r²SCAN run on Tb3Ag3Ga8 [Immm] finished: conventional cell volume (28 atoms) = 525.8 Å³
GGA-PBE run on rhombohedral Mg2Zn3O5 [R3m, no. 160] finished: conventional cell volume (hexagonal axes, 30 atoms) = 368.0 Å³
r²SCAN run on SrZnTe2 [P-421m] finished: conventional cell volume (Z = 20) = 2652 Å³
GGA-PBEsol run on scheelite-type BaWO4 [I41/a] finished: conventional cell volume (Z = 4) = 394.8 Å³
GGA-PBE run on tetragonal Pb2SnHfO6 [P4mm, no. 99] finished: conventional cell volume (Z = 1) = 143.9 Å³
SCAN run on monoclinic MgBeSi2As2P2 [C2, no. 5] finished: conventional cell volume = 316.5 Å³, number of atoms in the cell = 16
r²SCAN run on Lu2S2Te [Immm] finished: conventional cell volume = 281.6 Å³, number of atoms in the cell = 10
r²SCAN run on Ti5Ge [Cmmm] finished: conventional cell volume (Z = 2) = 197.3 Å³
LDA run on rhombohedral AlInGa2O6 [R3, no. 146] finished: conventional cell volume (hexagonal axes) = 296.2 Å³, number of formula units Z = 3
HSE06 run on NaPd3B [P6/mmm] finished: conventional cell volume = 147.9 Å³, number of formula units Z = 2
r²SCAN run on tetragonal Rb4GaBr5 [I4, no. 79] finished: conventional cell volume = 793.6 Å³, number of formula units Z = 2
GGA-PBEsol run on tetragonal PtCuTeS [I-4m2, no. 119] finished: conventional cell volume = 284.0 Å³, number of formula units Z = 4